Simulation summary

NbMnPt$_4$Al$_2$ (P4/mmm) by PBEsol (remark: not the ground state) → conventional cell volume (8 atoms) 118.1 Å³